Simulation summary

largely disordered Ni3Zr on amorphous ZrO2 with 7 O/nm² between them
functional: r2SCAN
remark: a learned potential made the glass; this method failed its lab check
effective workfunction Φ_eff: 4.090 eV

crystalline Be–a-HfO2 interface, with 7 O/nm² at the interface
functional: r2SCAN
remark: a learned potential made the glass; this method failed its lab check
effective workfunction Φ_eff: 3.285 eV

Co–a-HfSiO4 interface
functional: r2SCAN
remark: a learned potential made the glass; this method failed a lab check: effective work function on HfO₂
effective workfunction Φ_eff: 4.47 eV

largely disordered PtTl–a-ZrO2 interface, with 2 O/nm² at the interface
functional: r2SCAN
remark: a learned potential made the glass; this method failed its lab check
effective workfunction Φ_eff: 5.162 eV

crystalline Zr3YC4 on amorphous ZrO2 with 2 O/nm² between them
functional: r2SCAN
remark: a learned potential made the glass; this method failed its lab check
effective workfunction Φ_eff: 3.649 eV